Computed values

compound	symmetry	theory	result
Cl1 H2 Pu1	R-3m	r²SCAN+rVV10	unsigned on-site spin magnetic moment (Pu, w/ SOC) 4.03 Bohr magnetons
Hf2 Mn1 Zn6	P-3m1	r²SCAN	unsigned on-site spin magnetic moment (Mn, w/ SOC) 3.47 Bohr magnetons